We ran r2SCAN+U on Ba$_{5}$Co$_{5}$O$_{14}$ (C2, no. 5) and found that its electron density of states mass is 9.4 m_e, its effective density of conduction states at 300 K is 7.2e+20 per cm³, its distance to the next conduction band of its spin is 0.00 eV, its distance to the conduction bottom of the other spin is 0.38 eV, its hole mass is 3.9 m_e and its hole density of states mass is 3.9 m_e.

We ran r2SCAN on Ag$_{2}$BiF$_{6}$ (C2/m, no. 12) and found that its electron density of states mass is 10 m_e, its effective density of conduction states at 300 K is 8.1e+20 per cm³, its distance to the next conduction band of its spin is 3.47 eV, its distance to the conduction bottom of the other spin is 3.43 eV, its hole mass is 5.0 m_e and its hole density of states mass is 6.0 m_e.

We ran r2SCAN+U+rVV10 on Ba$_{2}$FeO$_{3}$Br (P4/nmm, no. 129) and found that its electron density of states mass is 18 m_e, its effective density of conduction states at 300 K is 1.9e+21 per cm³, its distance to the next conduction band of its spin is 0.00 eV, its hole mass is 1.3 m_e, its hole density of states mass is 3.9 m_e and its effective density of valence states at 300 K is 2e+20 per cm³.

We ran r2SCAN+rVV10 on RbNaHg$_{2}$Br$_{6}$ (R$\bar{3}$, no. 148) and found that its electron density of states mass is 0.55 m_e, its effective density of conduction states at 300 K is 1e+19 per cm³, its distance to the next conduction band is 0.61 eV, its hole mass is 3.8 m_e, its hole density of states mass is 9.5 m_e and its effective density of valence states at 300 K is 7.3e+20 per cm³.

When BaSr7Mn3Ti5O24 (Cm) is calculated with r2SCAN+U, the electron density of states mass is 0.90 m_e, the effective density of conduction states at 300 K is 2.2e+19 per cm³, the distance to the next conduction band of its spin is 0.05 eV, the hole mass is 1.9 m_e, the hole density of states mass is 4.2 m_e and the effective density of valence states at 300 K is 2.2e+20 per cm³.

When Ac$_{3}$MoN$_{5}$ (I4/mcm, no. 140) is calculated with r2SCAN, the electron density of states mass is 1.6 m_e, the effective density of conduction states at 300 K is 5.3e+19 per cm³, the distance to the next conduction band is 0.46 eV, the hole mass is 0.82 m_e, the hole density of states mass is 4.7 m_e and the effective density of valence states at 300 K is 2.6e+20 per cm³.

When C$_{20}$H$_{10}$O$_{2}$ (C2/c, no. 15) is calculated with r2SCAN+rVV10, the electron density of states mass is 9.8 m_e, the effective density of conduction states at 300 K is 7.7e+20 per cm³, the distance to the next conduction band is 0.00 eV, the hole mass is 13 m_e, the hole density of states mass is 12 m_e and the effective density of valence states at 300 K is 1e+21 per cm³.

We ran r2SCAN on Mg3K2RbH9 (R-3m, No. 166) and found that its electron density of states mass is 0.43 m_e, its effective density of conduction states at 300 K is 7.1e+18 per cm³, its distance to the next conduction band is 1.27 eV, its hole mass is 1.0 m_e, its hole density of states mass is 2.4 m_e and its effective density of valence states at 300 K is 9.4e+19 per cm³.